Computed values

Task: estimate the r²SCAN result for ZrNb₂Mn (Immm).
Answer: average volume per atom 17.1 Å3/atom

Task: estimate the r²SCAN result for Hf₂CoCuSn₂ (P3m1).
Answer: average volume per atom 18.2 Å3/atom

Task: estimate the r²SCAN result for Ti₅VGa₂ (P4̄m2).
Answer: average volume per atom 15.9 Å3/atom

Task: estimate the r²SCAN result for Zr₃In₂Al (P4/mmm).
Answer: average volume per atom 21.0 Å3/atom